Q: What does r2SCAN+rVV10 give for a vertical ZrSSe/MoSSe heterostructure of monolayers?
A: The binding energy between the layers is 15.7 meV/Å^2, the interfacial distance is 3.50 Å and the interlayer dipole step is 0.0906 eV.

Task: estimate the r2SCAN+rVV10 result for a vertical WSeTe/PtTeSe heterostructure of monolayers (remark: unreliable, as it has next to no gap).
Answer: binding energy between the layers 16.71 meV/Å^2, interfacial distance 3.659 Å and interlayer dipole step -0.309 eV

Task: estimate the r2SCAN+rVV10 result for a vertical MoTe2/PtS2 heterostructure of monolayers.
Answer: binding energy between the layers 16.14 meV/Å^2, interfacial distance 3.589 Å and interlayer dipole step -0.195 eV

Q: What does r2SCAN+rVV10 give for a vertical MoTe2/Bi2Te3 heterostructure of monolayers (remark: unreliable, as it has next to no gap)?
A: The binding energy between the layers is 15.5 meV/Å^2, the interfacial distance is 3.74 Å and the interlayer dipole step is -0.0646 eV.

Q: What does r2SCAN+rVV10 give for a vertical InOBr/HfS2 heterostructure of monolayers?
A: The binding energy between the layers is 11.1 meV/Å^2, the interfacial distance is 3.36 Å and the interlayer dipole step is -0.0472 eV.

Task: estimate the r2SCAN+rVV10 result for a vertical ZrS3/MgAl2Se4 heterostructure of monolayers.
Answer: binding energy between the layers 13.9 meV/Å^2, interfacial distance 3.56 Å and interlayer dipole step 0.0959 eV

Q: What does r2SCAN+rVV10 give for Mo0.75W0.25Te2 on WS2?
A: The binding energy between the layers is 17.5 meV/Å^2, the interfacial distance is 3.67 Å and the interlayer dipole step is -0.0305 eV.

Q: What does r2SCAN+rVV10 give for a vertical MoTeS/CdI2 heterostructure of monolayers?
A: The binding energy between the layers is 12.83 meV/Å^2, the interfacial distance is 3.576 Å and the interlayer dipole step is 0.124 eV.

Task: estimate the r2SCAN+rVV10 result for a vertical MoTeSe/PtSe2 heterostructure of monolayers.
Answer: binding energy between the layers 16.2 meV/Å^2, interfacial distance 3.44 Å and interlayer dipole step -0.0249 eV

Q: What does r2SCAN+rVV10 give for a vertical InOBr/antimonene heterostructure of monolayers?
A: The binding energy between the layers is 9.97 meV/Å^2, the interfacial distance is 3.64 Å and the interlayer dipole step is 0.0588 eV.